- amorphous Se-Ge-Te (17 at.% Ge and 15 at.% Te, balance Se): r²SCAN with HSE06's shift (remark: a learned potential made the glass) refractive index at 1550 nm 2.798
- amorphous As32Ge19S28Te21: r²SCAN with HSE06's shift (remark: a learned potential made the glass) refractive index at 1550 nm 3.191
- amorphous Se-Te-Ge (36 at.% Te and 28 at.% Ge, balance Se): r²SCAN with HSE06's shift (remark: a learned potential made the glass) refractive index at 1550 nm 3.149
- amorphous As-Se-Te-Ge (28 at.% Se, 24 at.% Te and 20 at.% Ge, balance As): r²SCAN with HSE06's shift (remark: a learned potential made the glass) refractive index at 1550 nm 3.452
- amorphous Ge17Ag5Se50S28: r²SCAN with HSE06's shift (remark: a learned potential made the glass) refractive index at 1550 nm 2.532
- amorphous Ge36Si27Te21Se16: r²SCAN with HSE06's shift (remark: a learned potential made the glass) refractive index at 1550 nm 3.895
- amorphous Te-As-Sb-Ge (22 at.% As, 21 at.% Sb and 20 at.% Ge, balance Te): r²SCAN with HSE06's shift (remark: a learned potential made the glass) refractive index at 1550 nm 4.805
- amorphous Se-Ge-Te (25 at.% Ge and 12 at.% Te, balance Se): r²SCAN with HSE06's shift (remark: a learned potential made the glass) refractive index at 1550 nm 2.653
- amorphous Te-Ge-Ga (30 at.% Ge and 7 at.% Ga, balance Te): r²SCAN with HSE06's shift (remark: a learned potential made the glass) refractive index at 1550 nm 3.968